Computed values

HSE06 predicts that holes in the valence band of MgAgAs-type TmAuSn has a Seebeck coefficient α for a doping density of 1e+18/cm³ at 900 K of 6 μV K⁻¹, a Seebeck coefficient α for a doping density of 1e+19/cm³ at 900 K of 31 μV K⁻¹, a Seebeck coefficient α for a doping density of 1e+20/cm³ at 900 K of 161 μV K⁻¹ and a Seebeck coefficient α for a doping density of 1e+21/cm³ at 900 K of 78 μV K⁻¹. MACE-MPA-0 (machine-learned potential) predicts that V3Zn (Pm-3n) (at the lattice parameters of V3Au) (remark: without LO-TO splitting) has a maximum zone-center phonon frequency (no LO-TO splitting) of 148 cm-1. GW (G0W0 from r²SCAN) predicts that CaMgC2N4 (R-3m) has a computed band-gap energy of 5.94 eV. r²SCAN+U shifted to the HSE06 gap gives Sr2VO(PO4)2 (Cc) a refractive index n for 589 nm light polarised at 20° to the c axis of 1.79, an index of refraction for b-polarized light (589 nm) of 1.80 and a n (λ = 589 nm, E at 51° to a) of 1.92.